When BaSn2O2(OH)2 (P21/m) is calculated with r2SCAN+rVV10, the barium phonon band centre is 96 1/cm, the tin phonon band centre is 140 1/cm, the oxygen phonon band centre is 375 1/cm and the hydrogen phonon band centre is 1623 1/cm.
We ran r²SCAN on PdCr2Se4 (Fd-3m) and found that its interband imaginary permittivity ε″ at 3 eV is 11 and its interband imaginary permittivity ε″ at 5 eV is 5.2.